{"compound": "half-Heusler ZrCoSb", "method": "PBE", "conventional cell volume [Å³]": 226.6, "number of formula units Z": 4, "volume per atom [Å³]": 18.88}
{"compound": "V₂SeS", "space_group": "C2/m", "method": "LDA", "conventional cell volume [Å³]": 219.5, "number of formula units Z": 4, "volume per atom [Å³]": 13.72}
{"compound": "Li₄ThSe₄", "space_group": "C2/m", "method": "r²SCAN", "conventional cell volume [Å³]": 445.7, "number of formula units Z": 2}
{"compound": "Ag₂BiSn", "space_group": "P6̄m2", "method": "PBE", "conventional cell volume (Z = 1) [Å³]": 96.90}
{"compound": "BaRhO₂", "space_group": "Cmcm", "method": "MACE-MPA-0 (machine-learned potential)", "conventional cell volume [Å³]": 280.1, "number of formula units Z": 4, "volume per atom [Å³]": 17.50}
{"compound": "CuIr2P2I2", "space_group": "F-43m", "method": "PBE", "conventional cell volume [Å³]": 1275, "number of atoms in the cell": 56}
{"compound": "TaMoW2", "space_group": "P2/m", "method": "SevenNet-0 (machine-learned potential)", "conventional cell volume [Å³]": 66.44, "number of atoms in the cell": 4, "volume per atom [Å³]": 16.61}
{"compound": "NaAlH₄ (sodium alanate)", "space_group": "I4̄", "method": "PBEsol", "conventional cell volume (12 atoms) [Å³]": 163.9, "volume per atom [Å³]": 13.66}
{"compound": "AgBeAlTe₃", "space_group": "C222₁", "method": "r²SCAN+rVV10", "conventional cell volume [Å³]": 661.7, "number of formula units Z": 4}
{"compound": "Ti₂MoAl₂", "space_group": "C2/m", "method": "PBEsol", "conventional cell volume [Å³]": 156.1, "number of atoms in the cell": 10}
{"compound": "CaNiCo₂O₆", "space_group": "Cmcm", "method": "r²SCAN+rVV10", "conventional cell volume (40 atoms) [Å³]": 436.4}
{"compound": "Cs₃TaS₄", "space_group": "I4̄2m", "method": "HSE06", "conventional cell volume [Å³]": 730.3, "number of atoms in the cell": 16}
{"compound": "antiperovskite Lu₃AlC", "method": "LDA", "conventional cell volume (Z = 1) [Å³]": 99.11}
{"compound": "ScTe (scandium monotelluride)", "space_group": "P6₃/mmc", "method": "r²SCAN+D3(BJ)-ATM", "conventional cell volume [Å³]": 200.0, "number of atoms in the cell": 8, "volume per atom [Å³]": 25.00}
{"compound": "B1 calcium oxide", "method": "r²SCAN0", "conventional cell volume [Å³]": 109.2, "number of atoms in the cell": 8, "volume per atom [Å³]": 13.65}
{"compound": "Cs₂SrCdI₆", "space_group": "P2₁/c", "method": "r²SCAN+rVV10", "conventional cell volume [Å³]": 894.0, "number of formula units Z": 2}
{"compound": "ThIr₂In", "space_group": "P6₃/mmc", "method": "r²SCAN", "conventional cell volume [Å³]": 165.0, "number of formula units Z": 2}
{"compound": "stage-1 rubidium graphite", "method": "PBE", "conventional cell volume (Z = 8) [Å³]": 989.3, "volume per atom [Å³]": 13.74}
{"compound": "pyrochlore Ca₂Ru₂O₇", "method": "r²SCAN", "conventional cell volume [Å³]": 1055, "number of atoms in the cell": 88}
{"compound": "MoPt2Co", "space_group": "P4/mmm", "method": "r²SCAN", "conventional cell volume [Å³]": 57.28, "number of atoms in the cell": 4, "volume per atom [Å³]": 14.32}
{"compound": "NbMoSSe3", "space_group": "P3m1", "method": "optB88-vdW", "conventional cell volume (12 atoms) [Å³]": 257.8, "volume per atom [Å³]": 21.48}
{"compound": "WTiMo2Te8", "space_group": "Imm2", "method": "rev-vdW-DF2", "conventional cell volume (Z = 2) [Å³]": 614.1}
{"compound": "Rb₄SnS₄", "space_group": "P4̄3m", "method": "LDA", "conventional cell volume (9 atoms) [Å³]": 278.4}
{"compound": "HgZn₃STe₃", "space_group": "R3m", "method": "r²SCAN+rVV10", "conventional cell volume (hexagonal axes) [Å³]": 657.0, "number of formula units Z": 3}